DFT results

* BiMnNbO6 [P312]: DFT-r2SCAN cell volume V (9 atoms) 113.0 Å³, volume per atom 12.56 Å³
* TaNbC2 [R-3m]: DFT-PBE cell volume V (hexagonal axes) 134.7 Å³, number of atoms in the cell 12, volume per atom 11.22 Å³
* ZrHfN2 [P-6m2]: DFT-PBEsol cell volume V 46.27 Å³, number of atoms in the cell 4, volume per atom 11.57 Å³
* In4SbAs3 [P3m1]: RPBE+D3 cell volume V 247.6 Å³, number of atoms in the cell 8
* SrRu2O6 [P63/mcm]: N12 cell volume V 243.9 Å³, number of formula units Z 2
* NaCl-type ytterbium telluride: vdW-DF-cx cell volume V (8 atoms) 236.5 Å³, volume per atom 29.56 Å³
* platinum [R-3m]: DFT-r2SCAN cell volume V (hexagonal axes) 138.3 Å³, number of atoms in the cell 9, volume per atom 15.36 Å³
* MnPt2AsF3 [P4/nmm]: r²SCAN+rVV10 cell volume V 246.8 Å³, number of formula units Z 2
* RbScI3 [P6_3/mmc]: r²SCAN+rVV10 cell volume V (Z = 2) 383.3 Å³
* Mo3WPt8 [C2/m]: DFT-PBEsol cell volume V 356.6 Å³, number of atoms in the cell 24
* ZnPtAg3 [Cm]: PET-MAD-S 1.6 (machine-learned potential) cell volume V 486.4 Å³, number of atoms in the cell 30, volume per atom 16.21 Å³
* Si2CGe [R3m]: MACE-MPA-0 (machine-learned potential) (remark: doubtful: it relaxed to a cell whose proportions differ from the given one's by over 8%) cell volume V (hexagonal axes) 178.1 Å³, number of formula units Z 3
* Ta2NbW3C4 [Pm]: DFT-r2SCAN cell volume V 121.3 Å³, number of formula units Z 1
* beryllium telluride [F-43m]: SCAN cell volume V 179.5 Å³, number of atoms in the cell 8
* Al13TiO7N9 [Pm]: DFT-r2SCAN cell volume V 621.0 Å³, number of atoms in the cell 60
* TiSi2O6 [C2]: DFT-PBEsol cell volume V (Z = 2) 265.5 Å³
* chalcopyrite copper gallium diselenide: HSE06+D3 cell volume V (Z = 4) 338.9 Å³, volume per atom 21.18 Å³
* SrCd2As2 [P-3m1]: DFT (LDA) cell volume V (Z = 1) 120.8 Å³
* Li2RhPb [F-43m]: DFT-r2SCAN cell volume V 258.2 Å³, number of formula units Z 4
* PbSnBr6 [P312]: vdW-DF-C09 cell volume V (8 atoms) 271.7 Å³
* fcc gold: DFT-PBE cell volume V (4 atoms) 71.78 Å³
* PdCu4 [C2/m]: DFT-PBEsol (remark: doubtful: it relaxed to a cell whose proportions differ from the given one's by over 8%) cell volume V 120.3 Å³, number of atoms in the cell 10
* molybdenum mononitride [P6_3/mmc]: HSE12 cell volume V 77.73 Å³, number of formula units Z 4
* VWC [Pmn21]: PET-OMAD-S (machine-learned potential) cell volume V (Z = 2) 68.78 Å³
* Ta7W [Im-3m]: DFT-PBE cell volume V 286.4 Å³, number of formula units Z 2
* Au2ZnSiTe4 [I-42m]: vdW-DF3-opt2 cell volume V 477.0 Å³, number of atoms in the cell 16, volume per atom 29.81 Å³
* AgCu2GaTe4 [Amm2]: DFT-HSE06 cell volume V (Z = 2) 444.2 Å³
* Hg3Zn2S5 [I-4m2]: MS-PBEl cell volume V 474.6 Å³, number of atoms in the cell 20
* V2Mo2O11 [C2/c]: r²SCAN+U cell volume V (Z = 4) 1009 Å³
* Ca3Ni4Bi8 [Pbam]: DFT-PBE cell volume V 744.9 Å³, number of formula units Z 2, volume per atom 24.83 Å³
* RbBaSbCl6 [P312]: r²SCAN+rVV10 cell volume V 320.1 Å³, number of formula units Z 1, volume per atom 35.57 Å³
* Hf4AlAsN2 [P-6m2]: HISS cell volume V 122.9 Å³, number of formula units Z 1